Computed values

RbLiH2Br3Cl [P1] by GGA-PBEsol -> volume of the unit cell 205.1 Å³, number of atoms in the cell 8
Ag2OsNbO6 [C2] by r²SCAN -> volume of the unit cell (20 atoms) 275.4 Å³